* Zr₅TaSi₄ [No. 83]: r2SCAN cell volume 181.7 Å³, number of formula units Z 1
* Sb₃As₄P [No. 160]: PBEsol unit-cell volume (hexagonal axes) 571.1 Å³, number of atoms in the cell 24, volume per atom 23.80 Å³